[r2SCAN+rVV10] CoTeMoO6 (P21212), sheet, 1 layer (remark: not the ground state): energy of cleavage = 0.5 J/m^2
[r2SCAN+rVV10 with HSE06 band edges] Cmcm Sr₂Ta₂O₇(010) grown on P6₃mc InN(112̄0): valence band offset (Sr₂Ta₂O₇ relative to InN) = -2.34 eV, conduction band offset (Sr₂Ta₂O₇ relative to InN) = 1.34 eV
[r2SCAN] hexagonal Y₃Mg₃PdCuAl (P6̄, no. 174): reflection dip wavelength λ_dip = 670 nm, reflectance at the dip = 59 %
[r2SCAN with HSE06 band edges] rhombohedral Cu₄Zr₇S₁₆ (R3m, no. 160), Cu-on-Zr antisite, site 9b at 0.17 0.83 0.89 (remark: further charges may be stable): (-1/-2) thermodynamic transition level above the valence band edge = 0.84 eV, (-1/-2) thermodynamic transition level below the conduction band edge = 0.25 eV
[r2SCAN+rVV10] orthorhombic Rb₃At₂Br (Immm, no. 71): b-axis electron effective mass = 0.31 m_0, conduction-band effective mass along c = 0.32 m_0, electron effective mass along a = 0.32 m_0
[r2SCAN+rVV10] orthorhombic TlTaSe₃ (Pnma, no. 62): first-neighbor distance r(Ta–Se) = 2.37 Å, first-neighbor distance r(Tl–Se) = 3.20 Å
[spin-polarised G0W0@HSE06 (with r2SCAN+U's spin-orbit coupling added)] tetragonal CuZnMnGaO₄ (I4̄, no. 82), start: HSE06: HSE06+G0W0 band gap with spin-orbit coupling = 1.02 eV, exchange splitting of the conduction band minimum from G0W0 on top of HSE06 including spin-orbit coupling = 0.35 eV, energy of the lowest unoccupied d state above the CBM (G0W0 on HSE06, with SOC) = 4.10 eV
[r2SCAN] hexagonal Ti₃PdPtIn₃ (P6̄, no. 174): EFG V_zz (Ti) = 4.53 ×10²¹ V/m², titanium electric field gradient (EFG) asymmetry parameter = 0.34, abs(C_Q) for Ti = 27.1 MHz, highest nuclear quadrupole resonance frequency of titanium = 5.73 MHz, EFG V_zz (Pd) = 0.84 ×10²¹ V/m², palladium electric field gradient (EFG) asymmetry parameter = 0.14